Simulation summary

- TiNb6Rh in Cmmm: r2SCAN nearest neighbours (Nb–Nb) 2.79 Å, nearest neighbours (Nb–Rh) 2.81 Å, nearest neighbours (Ti–Nb) 2.81 Å
- LaPtIn2 in Cmcm: r2SCAN nearest neighbours (Pt–In) 2.67 Å, nearest neighbours (La–Pt) 3.30 Å
- K2LiTiP2 in Ibam: r2SCAN nearest neighbours (Ti–P) 2.47 Å, nearest neighbours (Li–P) 2.66 Å, nearest neighbours (K–Li) 3.32 Å
- Ti5Co6Zn in Immm: r2SCAN nearest neighbours (Ti–Co) 2.52 Å, nearest neighbours (Co–Zn) 2.60 Å
- V3Cr3Si2 in Pmm2: r2SCAN nearest neighbours (V–Cr) 2.28 Å, nearest neighbours (V–V) 2.28 Å, nearest neighbours (Cr–Cr) 2.29 Å, nearest neighbours (Cr–Si) 2.55 Å, nearest neighbours (V–Si) 2.55 Å
- MoMn3Pd12 in P4/mmm: r2SCAN nearest neighbours (Mo–Pd) 2.72 Å, nearest neighbours (Pd–Pd) 2.72 Å, nearest neighbours (Mn–Pd) 2.73 Å
- BaMg5Zn2 in Immm: r2SCAN nearest neighbours (Mg–Zn) 2.74 Å, nearest neighbours (Ba–Zn) 3.52 Å
- Mg4In3 in P63/m: r2SCAN nearest neighbours (Mg–In) 3.06 Å
- MgAuAl2 in Cmcm: r2SCAN nearest neighbours (Au–Al) 2.61 Å, nearest neighbours (Mg–Au) 2.69 Å
- Ag2In8Sn3 in C2/m: r2SCAN nearest neighbours (Ag–In) 2.77 Å, nearest neighbours (In–Sn) 3.04 Å
- Pd9Pt2Zn in P4/mmm: r2SCAN nearest neighbours (Pd–Pd) 2.73 Å, nearest neighbours (Pd–Zn) 2.73 Å, nearest neighbours (Pd–Pt) 2.75 Å
- Sr2PdPt3Si4 in P-4m2: r2SCAN nearest neighbours (Pt–Si) 2.47 Å, nearest neighbours (Pd–Si) 2.49 Å, nearest neighbours (Sr–Si) 3.25 Å
- Ag2AlTe3 in Cc: r2SCAN+rVV10 nearest neighbours (Al–Te) 2.60 Å, nearest neighbours (Ag–Te) 2.72 Å
- Dy2OS2 in Pnma: r2SCAN nearest neighbours (Dy–O) 2.21 Å, nearest neighbours (Dy–S) 2.70 Å
- C22H22MnN8O6S2 in P-1: r2SCAN+rVV10 nearest neighbours (N–H) 1.02 Å, nearest neighbours (C–H) 1.08 Å, nearest neighbours (C–N) 1.32 Å, nearest neighbours (C–C) 1.37 Å, nearest neighbours (O–S) 1.46 Å, nearest neighbours (Mn–O) 2.19 Å
- TiNb3O6 in R-3: r2SCAN+U nearest neighbours (Ti–O) 1.88 Å, nearest neighbours (Nb–O) 2.05 Å
- NaMoCl6 in P42/m: r2SCAN+U+rVV10 nearest neighbours (Mo–Cl) 2.33 Å, nearest neighbours (Na–Cl) 2.76 Å
- NiCuSn in P42/mmc: r2SCAN nearest neighbours (Ni–Cu) 2.51 Å, nearest neighbours (Ni–Sn) 2.51 Å
- HfZn2Si in P4/mmm: r2SCAN nearest neighbours (Hf–Si) 2.74 Å, nearest neighbours (Zn–Zn) 2.74 Å
- AgPb2HCl6 in P21/c: r2SCAN+rVV10 nearest neighbours (H–Cl) 1.55 Å, nearest neighbours (Ag–Cl) 2.62 Å, nearest neighbours (Pb–Cl) 2.81 Å
- Ca2Pd3Ga4Si in P-4m2: r2SCAN nearest neighbours (Pd–Ga) 2.50 Å, nearest neighbours (Ga–Si) 2.55 Å, nearest neighbours (Ca–Ga) 3.16 Å
- MnIrCuGa in F-43m: r2SCAN nearest neighbours (Ir–Cu) 2.59 Å, nearest neighbours (Mn–Ga) 2.59 Å
- La3Pt2Au3 in Cmcm: r2SCAN nearest neighbours (Pt–Au) 2.78 Å, nearest neighbours (La–Au) 2.98 Å, nearest neighbours (La–Pt) 3.05 Å
- La5Sb4Te in Immm: r2SCAN+rVV10 nearest neighbours (La–Sb) 3.20 Å, nearest neighbours (La–Te) 3.26 Å
- SrIn3 in Pmmn: r2SCAN nearest neighbours (In–In) 3.10 Å, nearest neighbours (Sr–In) 3.47 Å